DFT results

Q: What does PBEsol give for LaZn4Ga2 (Cmmm)?
A: The elastic Debye temperature θ_D is 303.5 K.

Task: estimate the PET-OMAD-S (machine-learned potential) result for Ba3Zn2Pb4 (C2/m).
Answer: elastic Debye temperature θ_D 153.8 K

Task: estimate the PET-OMAD-S (machine-learned potential) result for ZnCdSi2P3As (P1).
Answer: elastic Debye temperature θ_D 384.9 K

Q: What does PBEsol give for Sc3GaSe4Te2 (C2)?
A: The elastic Debye temperature θ_D is 219.9 K.

Task: estimate the r²SCAN result for GaP (P42/mnm).
Answer: elastic Debye temperature θ_D 393.3 K
As measured, GaP (zincblende, F-43m) has a Debye temperature of 468 K.

Q: What does PBEsol give for ZnInAlTe4 (I-4)?
A: The elastic Debye temperature θ_D is 191.0 K.